Calculated properties

CrB-type NiB, temperature: 1400 | PET-MAD corrected by r2SCAN, by classical dynamics | mean linear thermal expansion from 300 K to 1400 K in dynamics under a potential corrected by DFT: 13.9 10⁻⁶/K